Simulation summary

Within DFT (r2SCAN), C₂N₂NbTi₃ in R-3m is found to have a cell volume V (hexagonal axes) of 242.6 Å³ and a number of atoms in the cell of 24.

Co₄Fe₄N in I4/mmm was studied in DFT (PBEsol), where its cell volume V equals 186.8 Å³ and its number of atoms in the cell equals 18.

Within DFT (PBEsol), Mg₄SnTe₅ in Immm is found to have a cell volume V (Z = 2) of 539.1 Å³.

Cl₂RbTl in P4/mmm was studied in r²SCAN+rVV10, where its cell volume V equals 133.7 Å³ and its number of atoms in the cell equals 4.

Within DFT (r2SCAN), Cu₂HTi in P4/nmm is found to have a cell volume V (Z = 2) of 84.24 Å³.

AuCsS in Cmcm was studied in DFT-LDA, where its cell volume V equals 364.2 Å³, its number of atoms in the cell equals 12 and its volume per atom equals 30.35 Å³.

Within DFT (r2SCAN), Al₃HgLa in I4mm is found to have a cell volume V of 218.1 Å³, a number of atoms in the cell of 10 and a volume per atom of 21.81 Å³.

Hg4Te3S in P-43m was studied in DFT-LDA, where its cell volume V equals 251.8 Å³ and its number of atoms in the cell equals 8.

Within DFT (r2SCAN), KNaPb₇ in P3m1 is found to have a cell volume V (Z = 1) of 309.5 Å³.

Within PET-OMat-S+D3(BJ) (machine-learned potential), rhombohedral BaTiO3 in R3m is found to have a cell volume V (hexagonal axes, 15 atoms) of 197.2 Å³.

Within PET-OMat-S (machine-learned potential), α-tellurium dioxide is found to have a cell volume V (12 atoms) of 189.1 Å³ and a volume per atom of 15.76 Å³.

C₁₀H₁₇NO₅S in P-1 was studied in r²SCAN+rVV10, where its cell volume V (Z = 2) equals 576.0 Å³ and its volume per atom equals 8.470 Å³.

P₃Se₂TeY₆ in C2/m was studied in vdW-DF3-opt1, where its cell volume V equals 566.4 Å³ and its number of formula units Z equals 2.

Al3NPAs in Imm2 was studied in PET-MAD-S 1.6 (machine-learned potential), where its cell volume V equals 206.0 Å³, its number of formula units Z equals 2 and its volume per atom equals 17.17 Å³.

Within PET-OMAD-S (machine-learned potential), WMoPt2 in P4/mmm is found to have a cell volume V of 59.77 Å³ and a number of atoms in the cell of 4.

Co₂Ni₂PdSi₁₀ in Imm2 was studied in GFN1-xTB (tight binding), where its cell volume V equals 443.4 Å³, its number of atoms in the cell equals 30 and its volume per atom equals 14.78 Å³.